DFT results

Calculations on NiAl5 in C2/m with EAM (force field) yield a volume of the conventional unit cell (12 atoms) of 188.9 Å³. Calculations on Cs3Au2I in P4/mmm, tetragonal with HSE06 yield a volume of the conventional unit cell of 269.7 Å³, a number of atoms in the cell of 6 and a volume per atom of 44.95 Å³. Calculations on hexagonal Li3P in P63/mmc with r2SCAN yield a volume of the conventional unit cell (Z = 2) of 116.1 Å³. With PET-OMat-S (machine-learned potential), we obtain for K2Na2PCl in Pmn21, orthorhombic a volume of the conventional unit cell of 356.2 Å³ and a number of formula units Z of 2. Calculations on LaMnFeSi2 in I-4m2 with PBEsol yield a volume of the conventional unit cell of 161.8 Å³ and a number of atoms in the cell of 10. With PBE, we obtain for LuPdZn in P-62m, hexagonal a volume of the conventional unit cell (9 atoms) of 171.8 Å³. Calculations on BaAgO2Br in Cmcm, orthorhombic with r2SCANh yield a volume of the conventional unit cell of 461.4 Å³ and a number of atoms in the cell of 20. With r2SCAN+D4, we obtain for YCuCl4 in I41/a a volume of the conventional unit cell of 523.4 Å³, a number of formula units Z of 4 and a volume per atom of 21.81 Å³. With r2SCAN, we obtain for KYAs2O7 in C2 a volume of the conventional unit cell (22 atoms) of 336.8 Å³. With PET-OMAD-S (machine-learned potential), we obtain for Sc4AlN5 in C2/m, monoclinic a volume of the conventional unit cell of 212.1 Å³ and a number of formula units Z of 2. With r2SCAN, we obtain for ScPtNiGa in P63mc, hexagonal a volume of the conventional unit cell (Z = 2) of 125.6 Å³. With PBEsol, we obtain for Ba2BiH2 in I4/mmm, tetragonal a volume of the conventional unit cell of 268.4 Å³, a number of formula units Z of 2 and a volume per atom of 26.84 Å³. Calculations on BaSrCl4 in P4/mmm, tetragonal with r2SCAN yield a volume of the conventional unit cell of 184.2 Å³ and a number of formula units Z of 1. Calculations on Hf2NbMo3 in R-3m, rhombohedral with PBEsol+D3(BJ) yield a volume of the conventional unit cell (hexagonal axes) of 313.5 Å³ and a number of atoms in the cell of 18. Calculations on CrMn2Ni in Fm-3m with PET-OMat-S (machine-learned potential) yield a volume of the conventional unit cell (Z = 4) of 197.1 Å³ and a volume per atom of 12.32 Å³. With rVV10, we obtain for Sn2S2SeTe in P3m1, trigonal a volume of the conventional unit cell of 160.4 Å³ and a number of formula units Z of 1. Calculations on RhPS in Pca21 with HSE06 yield a volume of the conventional unit cell (Z = 4) of 178.4 Å³. With r2SCAN, we obtain for TiTaC2 in P63/mmc, hexagonal a volume of the conventional unit cell (8 atoms) of 84.96 Å³. With PBEsol, we obtain for YZn2Ga2 in Fmmm a volume of the conventional unit cell of 350.9 Å³ and a number of atoms in the cell of 20. With r2SCAN, we obtain for MoB in I41/amd a volume of the conventional unit cell of 165.3 Å³ and a number of formula units Z of 8. Calculations on NbV3O8 in Cm, monoclinic with r2SCAN+U yield a volume of the conventional unit cell (24 atoms) of 292.3 Å³ and a volume per atom of 12.18 Å³. With PBE, we obtain for CaCo4O8 in R-3m, rhombohedral a volume of the conventional unit cell (hexagonal axes) of 457.0 Å³ and a number of formula units Z of 3. With MACE-MPA-0 (machine-learned potential), we obtain for SrPd3Ga in P4/nmm, tetragonal a volume of the conventional unit cell of 203.6 Å³ and a number of formula units Z of 2. With r2SCAN+rVV10, we obtain for K2PdH4F8 in P-1 a volume of the conventional unit cell (Z = 1) of 199.9 Å³ and a volume per atom of 13.33 Å³. With PBEsol, we obtain for PbAg2Se2 in P-3m1 a volume of the conventional unit cell (5 atoms) of 118.0 Å³. With PBE, we obtain for Hg4SSeTe2 in R3m a volume of the conventional unit cell (hexagonal axes) of 786.8 Å³, a number of formula units Z of 3 and a volume per atom of 32.78 Å³. With EAM (force field), we obtain for Pd3Au in Fm-3m, cubic a volume of the conventional unit cell of 249.6 Å³ and a number of atoms in the cell of 16. With r2SCAN, we obtain for LaFe8Si5 in I4/mcm, tetragonal a volume of the conventional unit cell (Z = 4) of 751.0 Å³ and a volume per atom of 13.41 Å³. Calculations on TaTi7Si8 in Pmmm with PET-OMAD-S (machine-learned potential) yield a volume of the conventional unit cell of 229.4 Å³ and a number of atoms in the cell of 16. With r2SCAN+rVV10, we obtain for Gd2FeI2 in P-3m1, trigonal a volume of the conventional unit cell (Z = 1) of 156.3 Å³. Calculations on LuGaO3 in R-3c, rhombohedral with HISS yield a volume of the conventional unit cell (hexagonal axes, Z = 6) of 318.0 Å³ and a volume per atom of 10.60 Å³. Calculations on Ti3Se in Pm-3n, cubic with PET-OMat-S (machine-learned potential) yield a volume of the conventional unit cell (8 atoms) of 126.7 Å³ and a volume per atom of 15.84 Å³.